[GFN1-xTB (tight binding)] orthorhombic InAlPAs (Pmm2, no. 25): volume of the unit cell = 193.0 Å³, number of formula units Z = 2
[HSE06] tetragonal MgY2SnN4 (I-42m, no. 121): volume of the unit cell (Z = 2) = 257.2 Å³, volume per atom = 16.08 Å³